At the r²SCAN+rVV10 with HSE06 band edges level, an antimony-on-tellurium substitution (Sb_Te) in Ba2Ge2Te5 (Pna21) (Wyckoff 4a (0.06, 0.68, 0.95), at the chemical potential limit that most favors the defect) shows a formation energy (charge +1, Fermi level at VBM) of 1.27 eV, a formation energy (charge 0, Fermi level at VBM) of 0.88 eV and a formation energy (charge -1, Fermi level at VBM) of 1.45 eV.

According to HSE06, a 2D form of AlGe2O6Ta has an IP of 6.55 eV.

At the r2SCAN level, Au4MnPd (C2/m) (remark: elastically unstable) shows an elastic stiffness constant C46 of -0.6 GPa.

According to r²SCAN+rVV10, rock-salt MgO(100) on a cubic InAs(110) substrate has an interfacial work of separation of 0.316 J/m2, a minimum atom–atom distance between film and substrate of 2.97 Å and an interface dipole (ID) of -0.256 eV.

According to PBEsol, Ti6As2O (C2/m) has a bulk elastic modulus of 161 GPa.

At the PET-OMAD-S (machine-learned potential) level, LaTeI (P4/nmm) shows a wavenumber of the lowest-lying optical phonon at the Brillouin zone centre (negative if imaginary) of 31.21 cm-1.

According to PBEsol+DMFT, AuCo2In3Ni4 (Pm) has a largest long-lived d-shell local moment in the paramagnetic state of 1.715 Bohr magnetons and a largest instantaneous d-shell magnetic moment of 1.907 Bohr magnetons.

According to r2SCAN, the dilute limit of Nb doping in eta-AuSn4 (Ccce) (remark: it replaces Au) has a ΔH_sol at saturation of 0.86 eV, a relaxation volume ΔV_rel of -1.4 Å³ per solute atom and a solute magnetic moment of 0.3 Bohr magnetons.